compound; symmetry; functional; remark; result
monoclinic Lu₄Zr₂Nb₄GeC₈; #10; r2SCAN; -; "cell volume 275.7 Å³; number of formula units Z 1"
monoclinic GdInF₆; #11; r2SCAN; -; cell volume V (Z = 2) 193.1 Å³
orthorhombic NbMoC; #43; r2SCAN; -; "volume of the conventional unit cell 630.7 Å³; number of atoms in the cell 48; volume per atom 13.14 Å³"
orthorhombic Te₂I; #55; r2SCAN+D4; -; unit cell volume (Z = 4) 416.2 Å³
rhombohedral Hf₂TiTe₆; #148; r2SCAN+D3(BJ); -; "cell volume (hexagonal axes) 799.0 Å³; number of atoms in the cell 27"
SnCd2HgS4; I-4; PET-OMAD-S (machine-learned potential); -; "cell volume V 429.0 Å³; number of formula units Z 2"
tetragonal ScUO₄; #141; PBEsol; -; "conventional cell volume 273.6 Å³; number of atoms in the cell 24; volume per atom 11.40 Å³"
tetragonal NaTl₃Se₄; #97; r2SCAN; -; cell volume (Z = 2) 446.7 Å³
monoclinic Hg₃CdS₂Te₂; #8; PET-OMat-S (machine-learned potential); -; "unit-cell volume 506.3 Å³; number of formula units Z 2"
orthorhombic VRuIrSi₃; #25; MACE-MPA-0 (machine-learned potential); -; "unit-cell volume 95.31 Å³; number of formula units Z 1"
orthorhombic Pb₄SiGe₃; #25; SOGGA; doubtful: it relaxed to a cell whose proportions differ from the given one's by over 8%; "cell volume 230.3 Å³; number of atoms in the cell 8; volume per atom 28.79 Å³"
rock salt CaSe; #225; r2SCAN0; -; "unit cell volume 209.0 Å³; number of formula units Z 4"
tetragonal V₂Ir₃Al; #123; SevenNet-l3i5 (machine-learned potential); -; "unit-cell volume (6 atoms) 83.88 Å³; volume per atom 13.98 Å³"
hexagonal ScAlSe₃; #194; SevenNet-l3i5 (machine-learned potential); -; "unit-cell volume 243.1 Å³; number of formula units Z 2"
trigonal TaNbSi; #156; MACE-MPA-0 (machine-learned potential); -; "volume of the conventional unit cell (Z = 1) 51.71 Å³; volume per atom 17.24 Å³"
rhombohedral Ru₄Cu₃Ag; #166; PET-OMAD-S (machine-learned potential); -; "conventional cell volume (hexagonal axes) 316.0 Å³; number of formula units Z 3; volume per atom 13.17 Å³"